First-principles data

- Cu(SO$_{4}$)$_{2}$ [C2/m]: r²SCAN+rVV10 electric field gradient V$_{zz}$ at Cu -11.1 ×10²¹ V/m², (V$_{xx}$ − V$_{yy}$)/V$_{zz}$ at the Cu site 0.06, absolute value of the nuclear quadrupole coupling constant of copper 59.0 MHz, highest-frequency Cu NQR line 29.5 MHz, electric field gradient V$_{zz}$ at S -4.06 ×10²¹ V/m², (V$_{xx}$ − V$_{yy}$)/V$_{zz}$ at the S site 0.66
- La3Rh2Cu2Ge2Si2 [Immm]: r²SCAN electric field gradient V$_{zz}$ at Ge 9.73 ×10²¹ V/m², (V$_{xx}$ − V$_{yy}$)/V$_{zz}$ at the Ge site 0.17, absolute value of the nuclear quadrupole coupling constant of germanium 46.1 MHz, highest-frequency Ge NQR line 7.67 MHz, electric field gradient V$_{zz}$ at Si -0.79 ×10²¹ V/m², (V$_{xx}$ − V$_{yy}$)/V$_{zz}$ at the Si site 0.11
- Co$_{2}$RhS$_{4}$ (cobalt rhodium sulfide) [Imma]: r²SCAN electric field gradient V$_{zz}$ at Rh -3.18 ×10²¹ V/m², (V$_{xx}$ − V$_{yy}$)/V$_{zz}$ at the Rh site 0.12
- ordered Ba$_{1.5}$Ca$_{0.5}$Zn [P4/mmm]: r²SCAN electric field gradient V$_{zz}$ at Ca 0.44 ×10²¹ V/m², (V$_{xx}$ − V$_{yy}$)/V$_{zz}$ at the Ca site 0.00, absolute value of the nuclear quadrupole coupling constant of calcium 0.436 MHz, highest-frequency Ca NQR line 0.093 MHz, electric field gradient V$_{zz}$ at Zn 0.53 ×10²¹ V/m², (V$_{xx}$ − V$_{yy}$)/V$_{zz}$ at the Zn site 0.00